First-principles data

AgZn2AlSe4 [I-42m, #121], at T = 300 K by DFT-r2SCAN -> lattice thermal conductivity within one 100 nm grain (a) 1.9 W/(m K), lattice thermal conductivity within one 100 nm grain (b) 1.9 W/(m K), lattice thermal conductivity within one 100 nm grain (c) 1.5 W/(m K)
BiScTe3 [R3m, #160], at T = 600 K by r2SCAN+rVV10 -> lattice thermal conductivity within one 100 nm grain (a) 1.2 W/(m K), lattice thermal conductivity within one 100 nm grain (b) 1.2 W/(m K), lattice thermal conductivity within one 100 nm grain (c) 0.27 W/(m K)